Calculated properties

1. MgSb2Se4 (space group C2/m, No. 12), n-type conduction: r2SCAN + SOC (remark: The undoped crystal's own electrons and holes change the coefficient by 10 μV/K or more up to 10¹⁸ per cm³ at 900 K, and the second set's often at heavier doping and lower temperature too. Those values hang on the gap, and on giving electrons and holes the same relaxation time. r2SCAN usually makes a gap too narrow. HSE06 gives these bands a gap of 1.21 eV) S (900 K, doping 1e+18 cm⁻³) -505 μV/K, S (900 K, doping 1e+19 cm⁻³) -333 μV/K, S (900 K, doping 1e+20 cm⁻³) -169 μV/K, S (900 K, doping 1e+21 cm⁻³) -62 μV/K
2. gamma'-molybdenum monocarbide: B3LYP bulk elastic modulus 342 GPa
3. Ba4MgCd (space group P4/mmm, No. 123): HSE N(E) within ~0.2 eV of E_F 0.991 states/eV per atom, Hill shear modulus 9.39 GPa, E_VRH 22.73 GPa, elastic constant C11 28.15 GPa, elastic constant C12 5.78 GPa, elastic constant C13 7.61 GPa
4. La2Pt6SiB (space group I4mm, No. 107): r²SCAN (remark: metallic, and in good metals electrons carry most of the heat) Pugh ratio (K/G) 2.89, P-wave velocity V_P 4.14 km/s, sound velocity v_T (shear mode) 2.01 km/s, average sound velocity 2.26 km/s, Debye temperature θ_D 258 K, glass limit of κ_lat 0.67 W/m·K
5. Be2Al (space group P63/mmc, No. 194): anisotropic Eliashberg theory in r2SCAN T_c (anisotropic Eliashberg, r2SCAN) 7.3 K
6. SrPtIn2 (space group Cmcm), (010) surface, ending in Sr over 2 In: r²SCAN specific surface energy 0.71 J/m²
7. Ca2BiGaO6 (space group P21/c): r²SCAN elastic constant C11 242 GPa, elastic constant C12 109 GPa, elastic constant C13 100 GPa, elastic constant C22 266 GPa, elastic constant C23 104 GPa, elastic constant C33 244 GPa
8. Li6MoN4 (space group P42/nmc), electrons: HSE06 + SOC S (300 K, doping 1e+18 cm⁻³) -626 μV/K, S (300 K, doping 1e+19 cm⁻³) -428 μV/K, S (300 K, doping 1e+20 cm⁻³) -236 μV/K, S (300 K, doping 1e+21 cm⁻³) -82 μV/K